## β-Ni2As2O7 [C2/m], (111) surface, ending in O over O and Ni
r2SCAN+U results
vertical relaxation of surface oxygen (negative towards the centre of the slab): -0.09 Å

## KCd(NO2)3 [#146]
DFT-r2SCAN results
remark: signs depend on the cell's orientation
bare electronic contribution to r33: 4.15 pm/V
bare electronic contribution to r13: 1.60 pm/V
bare electronic contribution to r51: 1.60 pm/V
bare electronic contribution to r41: 0.00 pm/V
bare electronic contribution to r22: 0.15 pm/V
bare electronic contribution to r11: -0.12 pm/V

## Te2BiAsCl2 [#8]
PET-MAD-S 1.6+D3(BJ) (machine-learned potential) results
Hill-averaged shear modulus G_H: 12.42 GPa
aggregate Young's modulus Y (VRH): 31.11 GPa
Poisson's ratio (Voigt–Reuss–Hill average): 0.252

## Hf2RuRh [#123], superlattice period 1 + 1
DFT-r2SCAN results
E_f: -0.9 eV/atom

## Ba3SnO5 [#140]
DFT-r2SCAN results
electron DOS mass m_de: 0.47 m_e
effective density of states for electrons at T = 300 K: 8.2e+18 cm^-3
energy offset of the second conduction band from the first: 0.78 eV
valence-band hole effective mass: 1.4 m_e
hole density-of-states effective mass: 8.2 m_e
N_V (300 K): 5.9e+20 cm^-3

## cupric fluoride (CuF2) [#61]
DFT-r2SCAN results
convex hull distance ΔE_hull: 13 meV per atom
E_coh: 3.70 eV/atom
calculated density: 5.12 g cm⁻³
measured: CuF2 (P21/c): cohesive energy 3.55 eV per atom (heats of formation), density 4.85 g/cm³

## Mn2NTe [#63]
DFT-r2SCAN results
calculated density: 5.66 g cm⁻³
decomposition energy (negative if stable): 89 meV per atom
E_coh: 3.89 eV/atom
density of states at the Fermi level: 0.30 per eV per atom

## Au8Ga2Sb [C2/m], (110) surface, 7.5 Å film
DFT-r2SCAN results
remark: doubtful: the cells may differ in a second way, such as a distortion that only some of them made, so their differences needn't come from the stated change
workfunction: 4.7 eV

## barium nickel tantalate (Ba3NiTa2O9) [#164]
DFT (LDA) results
electronic part of the relative permittivity (ε_el): 5.79

## BaTaAsO6 [P312]
DFT-r2SCAN results
maximum longitudinal piezoelectric stress coefficient: 0.16 C/m²
effective d_33 along the optimum direction: 2.5 pC/N
maximum piezoelectric strain constant in shear: 7.3 pC/N
hydrostatic charge coefficient d_h (absolute value): 0.0 pC/N
maximum longitudinal piezoelectric voltage coefficient: 18.9 mV m/N
maximum thickness-mode electromechanical coupling coefficient k_t²: 0.1 %

## Zr2Co2Ag [#71]
EAM (force field) results
remark: doubtful: it relaxed to a cell whose proportions differ from the given one's by over 8%
lowest ω_opt(Γ) (< 0 if imaginary): 14.34 1/cm

## CsTaB2O6 [Pmn21]
r2SCAN shifted to the HSE06 gap results
optical absorption edge at 1 μm⁻¹ (direct transitions only): 5.59 eV
calculated excess of the optical onset over the energy gap: 0.63 eV
optical absorption edge at 10 μm⁻¹ (direct transitions only): 5.86 eV
α_dir(589 nm): 0.00 per μm
ideal solar cell efficiency for a 0.5 μm thick absorber with direct absorption only: 0.0 %

## AgScSnTe3 [#63]
r2SCAN+rVV10 results
DOS(E_F) (with SOC): 0.008 per eV per atom

## Y3Pd4Ge4 [#71]
DFT-r2SCAN results
E_f: -0.9 eV/atom

## γ-magnesium orthogermanate
DFT-r2SCAN results
Fröhlich α (electrons): 1.43
electron-polaron binding energy E_b: 127 meV
conduction-band polaron mass: 0.46 m_e
α_h: 3.84
hole polaron stabilization energy: 353 meV
m* (hole polaron): 7.6 m_e

## HfZrNi2Au [Cmmm]
DFT-r2SCAN results
Zr–neighbour distance averaged over the 6 closest atoms: 2.649 Å

## PuSnBr6 [#12]
r2SCAN+rVV10 results
size of the spin moment per plutonium atom with spin-orbit interaction included: 3.92 μ_B

## K2O(110)/HfPdSn(110) junction
r2SCAN+rVV10 with HSE06 band edges results
valence-band offset (K2O minus HfPdSn): -3.20 eV
conduction-band offset (K2O minus HfPdSn): -0.568 eV

## Tl3Cu3V2S8 [#5]
DFT-HSE06 results
calculated min. direct gap: 2.18 eV
calculated SOC-corrected band gap: 1.93 eV
calculated smallest same-k valence-to-conduction gap with SOC: 2.14 eV

## AlSi [#166]
DFT-r2SCAN results
calculated density: 2.16 g cm⁻³
decomposition energy (negative if stable): 245 meV per atom
E_coh: 3.89 eV/atom
density of states at the Fermi level: 0.30 per eV per atom

## IrBiP [#14]
HSE06 with spin–orbit coupling results
Seebeck coefficient S of the undoped material at 300 K: 144 μV/K
Seebeck coefficient S of the undoped material at 600 K: 71 μV/K
Seebeck coefficient S of the undoped material at 900 K: 31 μV/K

## YMg2MnH8 [#164]
DFT-r2SCAN results
principal EFG component V_zz at the Mn site: 1.30 ×10²¹ V/m²
quadrupole asymmetry parameter for manganese: 0.00
abs(C_Q) for Mn: 10.4 MHz
highest-frequency Mn NQR line: 3.11 MHz

## YBi(PO4)2 [#119]
DFT-HSE06 results
electronic part of the relative permittivity (ε_el): 3.40
optical refractive index: 1.84
Δn: 0.115
electronic zero-frequency reflectivity R(0): 0.088
α_el: 15.9 Å³ per formula unit

## Hf3Ni4Bi4 [#121]
DFT-r2SCAN results
mean Bader charge on hafnium atoms: 1.56 e
mean Bader charge on nickel atoms: -0.79 e
mean Bader charge on bismuth atoms: -0.39 e